Computed values

Task: estimate the r2SCAN result for orthorhombic LuPd2Al (Pnma).
Answer: theoretical density 9.75 g/cm³, cohesive energy of the solid 4.96 eV/atom and electronic DOS g(E_F) 0.562 per eV per atom

Task: estimate the r2SCAN result for orthorhombic La5NiSn2 (Fmmm).
Answer: theoretical density 6.54 g/cm³, cohesive energy of the solid 4.45 eV/atom and electronic DOS g(E_F) 0.699 per eV per atom

Q: What does r2SCAN give for tetragonal Sr3Mn4Si2As2 (I4/mmm)?
A: The theoretical density is 4.57 g/cm³, the ΔE vs. competing phases is 138 meV atom⁻¹, the cohesive energy of the solid is 3.69 eV/atom and the electronic DOS g(E_F) is 0.02 per eV per atom.

Q: What does r2SCAN give for tetragonal NaInSnTe4 (I-4)?
A: The theoretical density is 4.67 g/cm³, the ΔE vs. competing phases is 7 meV atom⁻¹ and the cohesive energy of the solid is 2.76 eV/atom.

Q: What does r2SCAN give for trigonal LaBiI2F (P-3m1)?
A: The theoretical density is 6.00 g/cm³, the ΔE vs. competing phases is 15 meV atom⁻¹ and the cohesive energy of the solid is 4.07 eV/atom.

Task: estimate the PBE result for TbOH (F-43m).
Answer: theoretical density 7.68 g/cm³ and ΔE vs. competing phases -26 meV atom⁻¹

Task: estimate the r2SCAN+rVV10 result for cubic LuOF (F-43m).
Answer: theoretical density 9.55 g/cm³, ΔE vs. competing phases 61 meV atom⁻¹ and cohesive energy of the solid 6.91 eV/atom

Q: What does PBE give for trigonal LaCuZnP2 (P3m1)?
A: The theoretical density is 5.61 g/cm³ and the cohesive energy of the solid is 3.97 eV/atom.